First-principles data

Ni2Pd in I4/mmm was studied in r²SCAN, where its nearest neighbours (Ni–Ni) equals 2.41 Å and its nearest neighbours (Ni–Pd) equals 2.62 Å.